| Crystal | Space group | Method | Remark | Curie-Weiss temperature θCW [K] |
|---|---|---|---|---|
| Co2PdGa3 | P4/mmm | r2SCAN meta-GGA | - | 299 |
| EuCoOSe | P6_3mc | r2SCAN+U | - | -157 |
| ZnMnSn2O6 | R3 | r2SCAN+U | - | -7.5 |
| LaMgMnSnO6 | Pc | r2SCAN+U | - | -3.3 |
| Ti5In4 | I4/mmm | r2SCAN meta-GGA | With all its spins parallel, the crystal lies 4.6 meV per spin above this order in r2SCAN, which is far less than in the model. So its spins don't follow the model, and none of these values can be relied on | -320 |
| Ti3Fe2In | P4/mmm | r2SCAN meta-GGA | - | 1210 |
| Sr2NiPaO6 | C2/m | r2SCAN+U | - | 6.7 |
| K3Mo2Br9 | P6_3/m | r2SCAN+U+rVV10 | - | -260 |
| CaMn(SO4)2 | P-3m1 | r2SCAN+U | - | -13 |
| LiFeP | P4/nmm | r2SCAN meta-GGA | - | -1240 |
| Gd3Cu3Sb4 | I-43d | r2SCAN meta-GGA | - | -44 |
| V6MnAl | Amm2 | r2SCAN meta-GGA | - | -991 |